Calculated properties

Crystal  Space group  Functional  Hole mass (along b) [m_e]  Hole mass (at 2° from a) [m_e]  Hole mass (at 2° from the normal to the ab plane) [m_e]
BiMgCrO5  P21/c  r2SCAN+U  1.8  2.7  4.9